formula, symmetry, case, theory, cubic anharmonicity of the forces at classical thermal amplitudes as a percentage of the harmonic term, percent 4-phonon contribution to τ⁻¹ of heat-carrying phonons, coherence contribution to lattice thermal conductivity in percent
BaO6Te2, Cmcm, at a temperature of 600 K, r²SCAN, 21, 24, 42